[PET-OMat-S (machine-learned potential)] rutile-type ruthenium dioxide: unit cell volume = 63.69 Å³, number of formula units Z = 2
[r²SCAN] K₂CoInH₆ (Fm-3m): cell volume (Z = 4) = 502.0 Å³, volume per atom = 12.55 Å³
[rev-vdW-DF2] In₂GaSb₃ (Imm2): unit cell volume = 411.9 Å³, number of formula units Z = 2
[r²SCAN] Mg6SbAs3 (Cm): volume of the unit cell (20 atoms) = 449.8 Å³
[PBEsol] chalcopyrite lithium indium diselenide (I-42d): unit cell volume (Z = 4) = 414.7 Å³
[r²SCAN] Ba2MoSnAs4 (P-1): unit cell volume = 941.1 Å³, number of atoms in the cell = 32
[r²SCAN] FeCu₆Zn₃ (P2₁/m): unit cell volume = 242.2 Å³, number of formula units Z = 2
[PBE] RbGaF₄ (I-4m2): cell volume V = 230.2 Å³, number of formula units Z = 2
[r²SCAN] Sc₂TeSe (P-6m2): conventional cell volume = 92.38 Å³, number of formula units Z = 1
[PET-MAD-S 1.6+D3(BJ) (machine-learned potential)] Cs₂NH₅ (Cm): volume of the unit cell = 313.7 Å³, number of atoms in the cell = 16, volume per atom = 19.60 Å³
[HSE06] Hf4Nb3 (I4/mmm): unit cell volume (14 atoms) = 288.6 Å³, volume per atom = 20.62 Å³
[SCAN] PtCoNi6 (R-3m): conventional cell volume (hexagonal axes, Z = 3) = 268.0 Å³, volume per atom = 11.17 Å³
[r²SCAN] CsKBe₂Br₆ (Cm): volume of the conventional unit cell = 647.4 Å³, number of formula units Z = 2, volume per atom = 32.37 Å³
[optB88-vdW] germanium phosphide (R3m): unit-cell volume (hexagonal axes, 12 atoms) = 272.0 Å³
[PBEsol] CoPd₂NiGe₄ (Pm): volume of the conventional unit cell (8 atoms) = 115.3 Å³, volume per atom = 14.41 Å³
[r2SCAN+U] Co₇AuAs₁₆O₄₈ (C2/m): cell volume V = 1454 Å³, number of formula units Z = 2
[PET-MAD-S 1.6 (machine-learned potential)] ZrHf2Ta2N5 (Imm2): conventional cell volume (20 atoms) = 226.5 Å³
[LDA] Mg₁₄CuCoO₁₆ (P4/mmm) (remark: doubtful): cell volume (Z = 1) = 285.1 Å³
[PBEsol] AlPN2 (R3m): cell volume V (hexagonal axes, Z = 3) = 123.8 Å³
[r2SCAN+rVV10] Cu(OH)Cl (P2₁): cell volume V (Z = 2) = 106.7 Å³, volume per atom = 13.34 Å³
[r²SCAN] barium hexafluorogermanate (R-3): cell volume V (hexagonal axes, Z = 3) = 360.7 Å³
[r²SCAN] V-phase Nb₄Ni₄Si₇: unit cell volume = 784.8 Å³, number of atoms in the cell = 60
[WC] NaPtO6I (P312): unit cell volume (Z = 1) = 121.9 Å³, volume per atom = 13.54 Å³
[PBE+D3(BJ)] SnTeSeO8 (P3m1): cell volume V = 173.5 Å³, number of formula units Z = 1
[r2SCAN+D3] D03-ordered triiron aluminide: unit cell volume (16 atoms) = 190.7 Å³, volume per atom = 11.92 Å³
[MACE-MPA-0 (machine-learned potential)] Ti₂Co₄GaAl (P4/mmm): unit cell volume = 99.14 Å³, number of formula units Z = 1
[r²SCAN] RhOF (Pmn2₁): unit cell volume = 66.78 Å³, number of formula units Z = 2, volume per atom = 11.13 Å³
[LDA] Ga₄Se₃S₅ (P1): unit cell volume = 257.1 Å³, number of formula units Z = 1
[r²SCAN] SrPt₃Au₂ (P6/mmm): volume of the conventional unit cell (6 atoms) = 117.6 Å³
[PBEsol] PtAg₃ (Pm-3m): unit cell volume (4 atoms) = 64.48 Å³
[MACE-MPA-0 (machine-learned potential)] LaAl₂C (P6₂22): cell volume (12 atoms) = 206.9 Å³, volume per atom = 17.24 Å³
[r²SCAN] CaRuIrAs₂ (I-4m2): conventional cell volume = 187.8 Å³, number of formula units Z = 2, volume per atom = 18.78 Å³